Formula; Space group; Functional; Remark; Result
Sr4BiPO; I4mm; r2SCAN and r2SCAN+rVV10; signs depend on the cell's orientation; "ionic contribution to the clamped EO tensor element r13 1.57 pm/V; ionic contribution to the clamped EO tensor element r33 -0.47 pm/V; ionic contribution to the clamped EO tensor element r51 0.77 pm/V"
Ba12Cl5F19; P-62m; DFT (r2SCAN); signs depend on the cell's orientation; ionic contribution to the clamped EO tensor element r11 0.23 pm/V
CaNbO2N; Pmc21; DFT (r2SCAN); signs depend on the cell's orientation; "ionic contribution to the clamped EO tensor element r33 30.8 pm/V; ionic contribution to the clamped EO tensor element r51 12.7 pm/V; ionic contribution to the clamped EO tensor element r42 11.2 pm/V; ionic contribution to the clamped EO tensor element r23 9.76 pm/V; ionic contribution to the clamped EO tensor element r13 9.57 pm/V"
SrAu2SnSe4; I222; r2SCAN and r2SCAN+rVV10; signs depend on the cell's orientation; "ionic contribution to the clamped EO tensor element r41 1.07 pm/V; ionic contribution to the clamped EO tensor element r52 0.32 pm/V; ionic contribution to the clamped EO tensor element r63 -0.19 pm/V"
zinc-blende ZnS; -; DFT (r2SCAN); signs depend on the cell's orientation; ionic contribution to the clamped EO tensor element r41 -0.46 pm/V
Ca2NbO3N; Cmc21; DFT (r2SCAN); signs depend on the cell's orientation; "ionic contribution to the clamped EO tensor element r33 11.9 pm/V; ionic contribution to the clamped EO tensor element r13 2.98 pm/V; ionic contribution to the clamped EO tensor element r23 2.62 pm/V; ionic contribution to the clamped EO tensor element r51 1.26 pm/V; ionic contribution to the clamped EO tensor element r42 1.29 pm/V"
WO3; P212121; DFT (r2SCAN); signs depend on the cell's orientation; "ionic contribution to the clamped EO tensor element r63 0.42 pm/V; ionic contribution to the clamped EO tensor element r41 -0.25 pm/V; ionic contribution to the clamped EO tensor element r52 0.00 pm/V"
CaZn2WN4; Pmn21; DFT (r2SCAN); signs depend on the cell's orientation; "ionic contribution to the clamped EO tensor element r13 -0.82 pm/V; ionic contribution to the clamped EO tensor element r33 0.77 pm/V; ionic contribution to the clamped EO tensor element r51 -0.57 pm/V; ionic contribution to the clamped EO tensor element r42 -0.08 pm/V; ionic contribution to the clamped EO tensor element r23 0.11 pm/V"